Simulation summary

## TiAl3-type Pt3V
r2SCAN results
spin moment of vanadium: 1.36 μ_B
lab value: Pt3V (phase not stated): ordered moment = 1 μB (for V, 1.7 K, atomically ordered)